Calculated properties

- rhombohedral MgAs$_{2}$Te$_{4}$ (space group R$\bar{3}$m): r2SCAN+rVV10 occupation n_5p per Te atom 4.4, Te 5p-band center vs. VBM (occupied states) -2.52 eV
- Ca2RhC2 (space group P-3m1): r2SCAN occupation n_4d per Rh atom 8.6, mean energy of the filled rhodium 4d states measured from the Fermi level -2.91 eV, occupation n_2p per C atom 3.4, mean energy of the filled carbon 2p states measured from the Fermi level -5.67 eV
- trigonal KBiMgF$_{6}$ (space group P$\bar{3}$1c): r2SCAN shifted to the HSE06 gap threshold energy for direct absorption of 1 per micrometer 6.22 eV, calculated blueshift of the absorption onset from the bandgap 0.26 eV, threshold energy for direct absorption of 10 per micrometer 6.30 eV, direct contribution to the absorption coefficient at 589 nm 0.00 per μm, ideal solar cell efficiency η (thickness L = 0.5 μm, direct absorption) 0.0 %
- orthorhombic ordered MgSe$_{0.75}$S$_{0.25}$ (space group Pmn2$_{1}$), absolute temperature 300 K: r2SCAN+rVV10 median phonon mean free path for heat conduction 120 nm, median v$_{g}$ (heat carriers) 2.2 km s⁻¹, median τ of heat-carrying phonons 54 ps
- BaTeO4 (space group P21/c): r2SCAN V$_{zz}$ at the Ba nucleus -10.3 ×10²¹ V/m², electric field gradient asymmetry η at the barium nucleus 0.79, magnitude of the Ba quadrupole coupling constant 58.6 MHz, highest pure quadrupole resonance frequency of barium 32.2 MHz, V$_{zz}$ at the Te nucleus 10.7 ×10²¹ V/m², electric field gradient asymmetry η at the tellurium nucleus 0.60
- triclinic Cr(PO$_{4}$)F (space group P$\bar{1}$): r2SCAN with spin–orbit coupling net spin magnetization 0.29 T
- orthorhombic KZr$_{2}$Se$_{6}$ (space group Immm): r2SCAN+rVV10 calculated band gap 0.00 eV
- trigonal Al$_{6}$P$_{2}$As$_{3}$Sb (space group P3m1), neutral P-on-As antisite defect (site 3 of 3), 48-atom supercell, referenced to the pure elements: MACE-MPA-0 (machine-learned potential) E$_{form}$ -0.27 eV
- triclinic PbCuAsO$_{4}$ (space group P$\bar{1}$): r2SCAN+U+rVV10 mean atomic volume 14.7 Å3/atom
- niobium/aluminum phosphide (110) stack: r2SCAN with HSE06 band edges (remark: this method failed a lab check: a barrier's change between two contacts on one III–V crystal; this method failed a lab check: a barrier's change between two nitrides or other such compounds on Si or Ge) n-type Schottky barrier height 0.543 eV, p-type Schottky barrier height 1.72 eV
- Sc4NbV3Si4 (space group I-42m): PBEsol+SOC density of states within about 0.4 eV of the Fermi energy 0.862 states/eV per atom
- hexagonal Nb$_{2}$W$_{3}$C$_{2}$N$_{3}$ (space group P$\bar{6}$m2): OFR2 calculated band gap 0.00 eV
- monoclinic Cs$_{3}$Tl$_{2}$GaO$_{6}$ (space group C2/m): r2SCAN Voigt–Reuss–Hill shear modulus 29.23 GPa, Hill-averaged Young's modulus 79.11 GPa, excess enthalpy over a mechanical mixture of R$\bar{3}$m CsTlO$_{2}$ and R$\bar{3}$m CsGaO$_{2}$ 3.947 meV per atom, Poisson's ratio (Voigt–Reuss–Hill average) 0.353, longitudinal wave velocity of the polycrystalline aggregate 4.045 km s⁻¹, speed of sound (shear waves, polycrystal) 1.927 km s⁻¹
- hexagonal La$_{8}$CoGa$_{3}$ (space group P6$_{3}$mc): r2SCAN magnitude of the Ga quadrupole coupling constant 7.62 MHz, highest pure quadrupole resonance frequency of gallium 3.97 MHz
- melt-quenched amorphous Zn-Ga-Sn-In-O (cation ratio Zn:Ga:Sn:In = 49:23:21:7): r2SCAN+rVV10 (remark: a learned potential made the glass) mass density 5.929 g/cc, Young modulus 100.062 GPa, average number of nearest neighbors per cation 4.768, mean bond length ⟨d⟩ 2.003 angstrom, formation energy E$_{f}$ -1.735 eV/atom
- tetragonal Tl$_{5}$Se$_{2}$I (space group I4/mcm): r2SCAN+rVV10 formation energy relative to the convex hull 0.0 meV per atom, cohesion energy 2.84 eV/atom, ρ 8.54 g/cc, energy of formation including the spin-orbit interaction -0.439 eV/atom [observed: formation enthalpy -345.3 kJ/mol (298 K, EMF)]
- orthorhombic Y$_{3}$Pt$_{4}$In$_{4}$ (space group Immm): r2SCAN density of states at the Fermi energy including spin-orbit interaction 0.52 per eV per atom
- orthorhombic TiO(SeO$_{4}$) (space group Pnma): r2SCAN formation energy relative to the convex hull 38 meV per atom, cohesion energy 4.79 eV/atom, ρ 3.29 g/cc
- Mn4Ga3Ge (space group P4/mmm): r2SCAN total magnetic moment per atom 0.00 μB per atom
- orthorhombic K$_{3}$Hg$_{11}$ (space group Immm): r2SCAN mean interband ε″ (800–2500 nm) 17
- PtGaO4 (space group I41md): r2SCAN occupation n_2p per O atom 4.8, mean energy of the filled oxygen 2p states measured from the Fermi level -3.50 eV
- triclinic AgCu$_{2}$SiF$_{8}$ (space group P$\bar{1}$): r2SCAN magnetization 0.079 T
- AlInP$_{2}$(100) [zincblende (110)]/TiPtGe(110): r2SCAN+rVV10 with HSE06 band edges valence band lineup (AlInP$_{2}$ measured from TiPtGe) -1.32 eV, conduction band lineup (AlInP$_{2}$ measured from TiPtGe) -0.64 eV
- orthorhombic Au$_{2}$SnTe$_{3}$ (space group Imm2): r2SCAN+rVV10 optical absorption per unit volume of a small spherical particle in water between 400 and 700 nm 12 μm²/μm³, optical absorption per unit volume of a small spherical particle in water between 700 and 1350 nm 6.8 μm²/μm³